Calculated properties

Q: What does r2SCAN+U give for Ni3IrO6 (R-3)?
A: The heat of formation is -1.0 eV atom⁻¹.

Task: estimate the hybrid DFT (HSE06) result for NbLu2LiO6 (No. 4).
Answer: calculated lowest direct bandgap 5.60 eV and density ρ 7.52 g/cm3